Simulation summary

r2SCAN+U predicts that SrUO3 (Pnma) has a mean atoms-in-molecules (AIM) basin volume for Sr of 17.2 Å^3, a mean atoms-in-molecules (AIM) basin volume for U of 17.1 Å^3 and a mean atoms-in-molecules (AIM) basin volume for O of 15.5 Å^3.

r2SCAN+U+rVV10 gives Mn3 O8 Pd1 (R-3m, rhombohedral) an opposite-spin valence band edge below the VBM of 0.37 eV and an opposite-spin conduction band edge above the CBM of 0.00 eV.

r²SCAN predicts that Ge1 Sc2 (P4/nmm, tetragonal) has an electric field gradient Vzz at Ge of -0.70 ×10²¹ V/m², an EFG asymmetry (Ge) of 0.00, a Ge quadrupolar coupling magnitude of 3.31 MHz and a highest Ge NQR frequency of 0.551 MHz.

LDA gives Co2 Ga2 Ge1 (P-3m1, trigonal) ((0001)-plane biaxial strain: -1%) an electronic density of states near the Fermi level (within about 0.2 eV) of 0.626 states/eV per atom.

r2SCAN-L gives Ba1 O8 V5 (P4/m, tetragonal) an electronic density of states near the Fermi level (within about 0.4 eV) of 0.324 states/eV per atom.

r²SCAN gives Ge2 Pd2 Sm1 (I4/mmm, tetragonal) a u_rms of Sm along c at 298 K of 0.092 angstrom, an rms displacement of Sm perpendicular to c at 298 K of 0.084 angstrom, a u_rms of Pd along c at 298 K of 0.098 angstrom, an rms displacement of Pd perpendicular to c at 298 K of 0.100 angstrom, a u_rms of Ge along c at 298 K of 0.088 angstrom and an rms displacement of Ge perpendicular to c at 298 K of 0.092 angstrom.

HSE gives Al2 Ga1 Mo1 Sc2 (C2/m, monoclinic) (under +5.4% shear between [010] and [100]) (remark: without LO-TO splitting) a top zone-centre optical mode of 434 1/cm.

r²SCAN predicts that Ca1 Ge2 O10 Sr1 Ti2 (P21, monoclinic) has a maximum phonon wavenumber of 888 1/cm, a highest long-wavelength LO phonon frequency ωLO of 885 1/cm, a mean phonon frequency of 377 1/cm, an equivalent Debye temperature for the first phonon frequency moment of 723 K, a largest phonon band gap of 44 1/cm and a zero-point energy (ZPE) of 70.1 meV per atom.

r²SCAN predicts that Pd6 Sb1 Sn1 Te1 (I4mm, tetragonal) has a D(EF) with spin-orbit interaction of 0.30 per eV per atom.

r2SCAN with HSE06 band edges gives N incorporated on the O sublattice in Cs1 Ho1 K2 O8 P2 (P-3m1, trigonal) (most favourable growth environment for this defect, position 6i, (x, y, z) = (0.18, 0.82, 0.66)) an energy of formation for net charge +1 with the electron chemical potential at the VBM of 0.87 eV, an energy of formation for net charge 0 with the electron chemical potential at the VBM of 2.05 eV and an energy of formation for net charge -1 with the electron chemical potential at the VBM of 4.77 eV.

r²SCAN predicts that Ca1 O4 Rb2 Zn2 (C2/m, monoclinic) has a mean atoms-in-molecules (AIM) basin volume for Rb of 24.2 Å^3, a mean atoms-in-molecules (AIM) basin volume for Ca of 11.6 Å^3, a mean atoms-in-molecules (AIM) basin volume for Zn of 10.8 Å^3 and a mean atoms-in-molecules (AIM) basin volume for O of 16.1 Å^3.

r2SCAN+rVV10 predicts that P1 Pt1 S1 (Pbcn, orthorhombic) has a mean atoms-in-molecules (AIM) basin volume for Pt of 20.8 Å^3, a mean atoms-in-molecules (AIM) basin volume for P of 13.9 Å^3 and a mean atoms-in-molecules (AIM) basin volume for S of 20.9 Å^3.

HSE gives Ba1 Ca7 Cd2 O10 (R-3m, rhombohedral) a net magnetic moment μ of 0.00 μB per atom.

r²SCAN predicts that Ba1 In2 (P63/mmc, hexagonal) has a ΔHf of -0.64 eV atom⁻¹.

r²SCAN gives Ge4 Ir1 Pd3 (Pm, monoclinic) a C_abs/V of a small sphere in water (400–700 nm) of 13 μm²/μm³ and a C_abs/V of a small sphere in water (700–1350 nm) of 5.2 μm²/μm³.

r²SCAN predicts that the (101) surface of Nb1 Pd1 Zr2 (P4/mmm, tetragonal) (top layer half a layer of Nb, then Zr) has a surface energy σ of 1.97 J m⁻².

r²SCAN predicts that a neutral B vacancy in CaB2C2 (I4/mcm) (B-rich) has a formation energy before relaxation of 5.46 eV and a change in total magnetic moment of 1 μ_B.

r²SCAN gives Al2 Ge2 O8 Sr1 (C2/c, monoclinic) a mean Bader charge on strontium atoms of 1.71 e, a mean Bader charge on aluminum atoms of 2.57 e, a mean Bader charge on germanium atoms of 2.51 e and a mean Bader charge on oxygen atoms of -1.49 e.

CCSD(T) embedded in RPA+ predicts that S_i migration in In1 P1 (neutral) has a migration energy for three-dimensional diffusion of 1.02 eV.

r²SCAN predicts that Mg1 Nb1 Ru2 (P4/mmm, tetragonal) has a Fermi-level density of states of 0.55 per eV per atom.

r2SCAN with HSE06 band edges gives an Al antisite on the Te site in Al1 O6 Te1 Y1 (P-31c, trigonal) (remark: further charges may be stable) a ZPL energy for electron capture by the -2 charge state of 2.71 eV, a reorganization energy for electron capture by the q = -2 defect of 1.43 eV, a mean phonon energy Eph for capture of an electron by the -2 charge state of 58 meV, a Huang–Rhys factor S (lower bound, electron capture, q = -2) of 24.6, a classical NMP barrier (e⁻ capture, initial charge state -2) of 0.29 eV and a peak emission energy Eem for electron capture at charge -2 (if radiative) of 1.28 eV.

r2SCAN+rVV10 predicts that C2/c SrSiO3(10-1) on Pnma MgB4(100) has a W_sep of 0.73 J m⁻² and a shortest distance across the interface of 1.46 angstrom.

r²SCAN gives Ge2 Hf1 Ni9 (P4/mmm, tetragonal) an imaginary part of the interband dielectric function at 0.5 eV of 37, an imaginary part of the interband dielectric function at 0.75 eV of 48, an imaginary part of the interband dielectric function at 1 eV of 59, an imaginary part of the interband dielectric function at 1.25 eV of 50, an imaginary part of the interband dielectric function at 1.5 eV of 53 and an imaginary part of the interband dielectric function at 2 eV of 25.

r²SCAN gives Ca4 N1 Pd2 (I4/mmm, tetragonal) a ΔHf of -0.66 eV atom⁻¹.